[r²SCAN] ordered TaGa1.5Al0.5 [C2/m, No. 12]: energy above hull = 120 meV/atom, cohesive energy = 4.85 eV/atom, states at Fermi level = 0.29 per eV per atom, unenhanced Sommerfeld coefficient = 2.04 mJ/(mol K²), density = 9.71 g/cm³, formation energy with spin-orbit coupling = -0.184 eV/atom
[r²SCAN] MgPd6Pt2 [P42/mnm, No. 136]: energy above hull = 16 meV/atom, cohesive energy = 4.44 eV/atom, states at Fermi level = 1.10 per eV per atom, unenhanced Sommerfeld coefficient = 23.22 mJ/(mol K²), density = 12.92 g/cm³, formation energy with spin-orbit coupling = -0.252 eV/atom
[r²SCAN] Ag9Zn2In [P4/mmm, No. 123]: energy above hull = 18 meV/atom, cohesive energy = 2.62 eV/atom, states at Fermi level = 0.28 per eV per atom, unenhanced Sommerfeld coefficient = 7.8 mJ/(mol K²), density = 9.84 g/cm³
[r²SCAN] CaMgInGa [F-43m, No. 216]: energy above hull = 112 meV/atom, cohesive energy = 2.60 eV/atom, states at Fermi level = 0.22 per eV per atom, unenhanced Sommerfeld coefficient = 2.04 mJ/(mol K²), density = 4.44 g/cm³
[r2SCAN+U] Am2TiVO6 [C2/m, No. 12]: energy above hull = 0.0 meV/atom, states at Fermi level = 0.61 per eV per atom, unenhanced Sommerfeld coefficient = 14.4 mJ/(mol K²), density = 9.52 g/cm³, formation energy with spin-orbit coupling = -3.172 eV/atom
[r2SCAN+rVV10] Pu2PCl2 [R-3m, No. 166]: energy above hull = 45 meV/atom, cohesive energy = 4.70 eV/atom, states at Fermi level = 0.53 per eV per atom, unenhanced Sommerfeld coefficient = 6.20 mJ/(mol K²), density = 7.41 g/cm³, formation energy with spin-orbit coupling = -1.938 eV/atom
[r²SCAN] Pd5Se4 [P21/c]: energy above hull = 31 meV/atom, cohesive energy = 3.73 eV/atom, states at Fermi level = 0.39 per eV per atom, unenhanced Sommerfeld coefficient = 8.19 mJ/(mol K²), density = 8.32 g/cm³
[r²SCAN] SrLaZn2 [P4/mmm, No. 123]: energy above hull = 45 meV/atom, cohesive energy = 2.42 eV/atom, states at Fermi level = 0.66 per eV per atom, unenhanced Sommerfeld coefficient = 6.16 mJ/(mol K²), density = 5.32 g/cm³
[r²SCAN] V2Pd9Al [P4/mmm]: energy above hull = 4 meV/atom, cohesive energy = 4.55 eV/atom, states at Fermi level = 0.58 per eV per atom, unenhanced Sommerfeld coefficient = 16.3 mJ/(mol K²), density = 10.36 g/cm³
[r²SCAN] Mg3AgBi [P21/m, No. 11]: energy above hull = 107 meV/atom, cohesive energy = 2.20 eV/atom, states at Fermi level = 0.33 per eV per atom, unenhanced Sommerfeld coefficient = 3.85 mJ/(mol K²), density = 5.52 g/cm³, formation energy with spin-orbit coupling = -0.131 eV/atom
[r²SCAN] Zr3Cu4Ge6 [I4/mmm, No. 139]: energy above hull = 17 meV/atom, cohesive energy = 4.75 eV/atom, states at Fermi level = 0.23 per eV per atom, unenhanced Sommerfeld coefficient = 7.2 mJ/(mol K²), density = 7.67 g/cm³
[r²SCAN] YNi3Zn2 [Cmmm, No. 65]: energy above hull = 0.0 meV/atom, cohesive energy = 3.89 eV/atom, states at Fermi level = 0.71 per eV per atom, unenhanced Sommerfeld coefficient = 10.08 mJ/(mol K²), density = 7.64 g/cm³